{"compound": "SnGe2SiO8", "space_group": "P-4", "method": "MACE-MPA-0 (machine-learned potential)", "volume of the conventional unit cell [Å³]": 215.4, "number of formula units Z": 1}
{"compound": "TiIrGe", "space_group": "F-43m, #216", "method": "r²SCAN", "unit cell volume [Å³]": 208.0, "number of formula units Z": 4}
{"compound": "MoSe3", "space_group": "Pnma, #62", "method": "rVV10", "cell volume V (16 atoms) [Å³]": 438.7}
{"compound": "YCo3Ti2N4", "space_group": "P1, #1", "method": "r²SCAN", "unit cell volume (Z = 8) [Å³]": 890.4}
{"compound": "MnCoSi2", "space_group": "P21", "method": "r²SCAN", "unit-cell volume [Å³]": 88.88, "number of formula units Z": 2}
{"compound": "GaAl3As2Sb2", "space_group": "Pm, #6", "method": "MS2", "unit cell volume [Å³]": 206.1, "number of formula units Z": 1}
{"compound": "Ni2P", "space_group": "Fm-3m, #225", "method": "LDA", "unit-cell volume [Å³]": 136.2, "number of formula units Z": 4, "volume per atom [Å³]": 11.35}
{"compound": "Ba2GdInSe5", "space_group": "Cmc21", "method": "PBE+U", "unit-cell volume (Z = 4) [Å³]": 1117}
{"compound": "NbTaC2", "space_group": "P4/mmm", "method": "GGA-PBEsol", "unit-cell volume [Å³]": 43.94, "number of formula units Z": 1}
{"compound": "NaBa7Nd4Zn24", "space_group": "Cm, #8", "method": "r²SCAN", "unit cell volume [Å³]": 1781, "number of formula units Z": 2}
{"compound": "ordered ZnS0.25Se0.25Te0.5", "space_group": "C2/m, #12", "method": "PET-OMat-S (machine-learned potential)", "volume of the unit cell [Å³]": 338.2, "number of atoms in the cell": 16, "volume per atom [Å³]": 21.14}
{"compound": "Tl3ZnCl5", "space_group": "I4/mcm, #140", "method": "r²SCAN+rVV10", "unit cell volume (Z = 4) [Å³]": 978.5}
{"compound": "CaCoO2", "space_group": "R-3m", "method": "r²SCAN", "unit cell volume (hexagonal axes) [Å³]": 136.2, "number of formula units Z": 3}
{"compound": "NbCrP", "space_group": "Pnma, #62", "method": "r²SCAN", "unit cell volume (Z = 4) [Å³]": 163.7, "volume per atom [Å³]": 13.64}
{"compound": "AuVCl6", "space_group": "P21/c, #14", "method": "r²SCAN+U+rVV10", "unit-cell volume [Å³]": 783.4, "number of atoms in the cell": 32}
{"compound": "ordered CdW0.5Mo0.5O4", "space_group": "P2, #3", "method": "MACE-MPA-0 (machine-learned potential)", "cell volume V (12 atoms) [Å³]": 159.2, "volume per atom [Å³]": 13.27}
{"compound": "Rb3K5S4", "space_group": "P-43m, #215", "method": "r²SCAN", "cell volume V [Å³]": 431.0, "number of formula units Z": 1, "volume per atom [Å³]": 35.92}
{"compound": "ordered TaGa0.75Al0.25", "space_group": "Pmm2, #25", "method": "r²SCAN", "unit cell volume [Å³]": 129.9, "number of atoms in the cell": 8, "volume per atom [Å³]": 16.24}
{"compound": "Sc6Ga2O", "space_group": "Fm-3m", "method": "r²SCAN+rVV10", "cell volume V [Å³]": 664.2, "number of formula units Z": 4}
{"compound": "NaCu6Se4", "space_group": "R-3m", "method": "r²SCAN+rVV10", "cell volume V (hexagonal axes, Z = 3) [Å³]": 571.9, "volume per atom [Å³]": 17.33}
{"compound": "GaAl2As3", "space_group": "P63mc, #186", "method": "PET-OMat-S (machine-learned potential)", "cell volume (Z = 2) [Å³]": 283.5}
{"compound": "LiAg5Cd4", "space_group": "P-1, #2", "method": "r²SCAN", "conventional cell volume [Å³]": 182.4, "number of formula units Z": 1, "volume per atom [Å³]": 18.24}
{"compound": "ordered Rb0.5Li0.5Cl", "space_group": "P4/nmm, #129", "method": "GGA-PBEsol", "unit cell volume (8 atoms) [Å³]": 202.5}
{"compound": "Ba2NBr", "space_group": "C2/m, #12", "method": "LDA", "unit cell volume (Z = 2) [Å³]": 219.8}
{"compound": "CaRhCoSnSi", "space_group": "Imm2, #44", "method": "GGA-PBEsol", "cell volume V (Z = 2) [Å³]": 178.0}
{"compound": "CdGa2GeAs4", "space_group": "I-42m, #121", "method": "r²SCAN+rVV10", "volume of the conventional unit cell [Å³]": 378.9, "number of atoms in the cell": 16}
{"compound": "CuHg2GaTe3S", "space_group": "P1", "method": "HSE", "unit-cell volume (8 atoms) [Å³]": 229.9}
{"compound": "MgCoO2", "space_group": "R-3m, #166", "method": "GGA-PBEsol", "unit cell volume (hexagonal axes) [Å³]": 109.9, "number of atoms in the cell": 12}
{"compound": "PdCu4In", "space_group": "Cmmm", "method": "GGA-PBEsol", "volume of the conventional unit cell (12 atoms) [Å³]": 161.4}
{"compound": "HfTi2NbN4", "space_group": "P4mm, #99", "method": "GGA-PBEsol", "conventional cell volume [Å³]": 81.57, "number of formula units Z": 1, "volume per atom [Å³]": 10.20}
{"compound": "ordered ZnS0.2Se0.4Te0.4", "space_group": "Imm2, #44", "method": "CHGNet 0.3.0 (machine-learned potential)", "unit-cell volume [Å³]": 505.7, "number of atoms in the cell": 20, "volume per atom [Å³]": 25.28}
{"compound": "Sr3Sn4Se7", "space_group": "P1, #1", "method": "r²SCAN+rVV10", "conventional cell volume [Å³]": 1217, "number of atoms in the cell": 42}